First-principles data

r2SCAN meta-GGA run on O12Te3Tl2V (R-3m) finished: mean Bader atomic volume of thallium = 30.4 Å3, mean Bader atomic volume of vanadium = 6.7 Å3, mean Bader atomic volume of tellurium = 8.5 Å3, mean Bader atomic volume of oxygen = 13.5 Å3
r2SCAN meta-GGA run on AgMg16Sr2 (R3m) finished: electric field gradient Vzz at Ag = 2.30 ×10²¹ V/m², EFG asymmetry parameter η at the Ag site = 0.00
r2SCAN meta-GGA run on Ru3Sr5 (I4/mcm) finished: magnetization M = 0.4 Bohr magnetons per atom
r2SCAN+rVV10 run on ZrTe3 (P21/m) finished: Drude plasma frequency for E ∥ a = 5.23 eV, ωp,b = 2.31 eV, Drude plasma frequency for E ∥ c = 1.03 eV, maximum plasma frequency over all directions = 5.23 eV
r2SCAN meta-GGA run on CaCu2Ga4Ni (R-3m) finished: Ni 3d orbital occupancy per atom = 8.9, EF-referenced center of mass of the occupied Ni 3d partial DOS = -2.10 eV, Cu 3d orbital occupancy per atom = 9.7, EF-referenced center of mass of the occupied Cu 3d partial DOS = -3.74 eV, Ga 4s orbital occupancy per atom = 1.3, EF-referenced center of mass of the occupied Ga 4s partial DOS = -6.60 eV
MACE-MPA-0 (machine-learned potential) run on Ni3Si5V3W (R3m) (remark: without LO-TO splitting) finished: highest Γ-point phonon frequency = 373 1/cm
r2SCAN meta-GGA run on ZnAlON (Pmc21), at 300 K finished: κ_lat (a axis) = 29 W m-1 K-1, lattice thermal conductivity along the b axis = 22 W m-1 K-1, lattice thermal conductivity along the c axis = 26 W m-1 K-1
HSE06+D3(BJ) run on PbS2 (P6_3mc) finished: average volume per atom = 23 Å3/atom
r2SCAN meta-GGA run on Eu5Pb3 (100) (I4/mcm), outermost layer Eu, subsurface Pb finished: workfunction = 3.2 eV
HSE06 + spin-orbit coupling run on In0.125Ga0.875As/GaAs0.625Sb0.375 on In0.125Ga0.875As(001) finished: conduction-band edge of GaAs0.625Sb0.375 above that of In0.125Ga0.875As = 0.248 eV, valence-band edge of In0.125Ga0.875As above that of GaAs0.625Sb0.375 = -0.466 eV, calculated energy gap of In0.125Ga0.875As = 1.05 eV, calculated energy gap of GaAs0.625Sb0.375 = 0.833 eV
r2SCAN meta-GGA run on MgPt6Sn (P4/mmm) finished: formation energy from the elements = -0.5 eV atom⁻¹
r2SCAN+rVV10 run on B1 CeSb finished: average volume per atom = 34 Å3/atom
r2SCAN+U run on CaMoO6Y2 (P1) finished: E above hull = 73 meV per atom, crystallographic density Dx = 4.97 g/cm^3
r2SCAN with HSE06 band edges run on Sr2ScSbO6 (P21/c), N on O's site, site 4e at 0.31 0.23 0.03, in the growth that favours it most finished: E_f(q = +1, EF = E_VBM) = 1.60 eV, E_f(q = 0, EF = E_VBM) = 3.07 eV, E_f(q = -1, EF = E_VBM) = 5.37 eV
r2SCAN meta-GGA run on B2BaO7Sb2 (R32) finished: shear modulus = 36.1 GPa, E = 94.4 GPa, Poisson's ratio (μ) = 0.31, crystallographic density Dx = 5.16 g/cm^3, K = 77.1 GPa, universal anisotropy factor AU = 1.4
SevenNet-0 (machine-learned potential) run on AlMo3Ru4 (Cmmm) finished: lowest q = 0 optical phonon frequency ν_opt (minus sign if imaginary) = 64.37 1/cm
r2SCAN meta-GGA run on Ga2Mg3O6 (R3m), under biaxial strain of -1.6% in the (0001) plane finished: strain perpendicular to the (0001) plane = 1.202 %
r2SCAN+U+rVV10 run on Br3HgV (P-1) finished: electric field gradient Vzz at V = -7.93 ×10²¹ V/m², EFG asymmetry parameter η at the V site = 0.05, size of the V NMR quadrupolar coupling CQ = 9.97 MHz, max. NQR freq. (V) = 2.14 MHz
HSE06 hybrid DFT run on Ag2Ca3Ga (P4/mmm), under biaxial strain of -2% in the (100) plane (remark: doubtful) finished: strain energy per atom = 4.830 meV per atom
r2SCAN+rVV10 run on CdSb2 (P4_32_12) finished: electron DOS mass mde = 0.20 m_0, NC (300 K) = 2.2e+18 cm⁻³, energy offset of the second conduction band from the first = 0.00 eV, hole mass = 0.52 m_0, valence band DOS mass = 1.3 m_0, effective density of states in the valence band at 300 K = 3.8e+19 cm⁻³
r2SCAN + spin-orbit coupling run on CaO2Zn (P3_121), valence-band holes (remark: The holes are so heavy that they may hop rather than move in bands, which the calculation assumes) finished: peak τ-scaled power factor σS²/τ at 300 K = 18 ×10¹⁰ W/(m K² s), peak τ-scaled power factor σS²/τ at 600 K = 22 ×10¹⁰ W/(m K² s), peak τ-scaled power factor σS²/τ at 900 K = 22 ×10¹⁰ W/(m K² s)
r2SCAN with HSE06 band edges run on Au2(Se2O5)(SeO3)2 (C2/c) (remark: only lower bounds) finished: p-type doping limit above the VBM = 0.73 eV
r2SCAN meta-GGA run on Ca2AlTaO6 (P21/c) finished: minimum matching area on 4H-SiC(0001) within 2% lattice mismatch = 49 Å², ε_misfit on 4H-SiC(0001) (best simple lattice match) = 13.5 %
r2SCAN+U run on CrF6Pd (P-1), for T = 600 K finished: frequency at 50% cumulative lattice thermal conductivity = 73 1/cm, frequency at 90% cumulative lattice thermal conductivity = 186 1/cm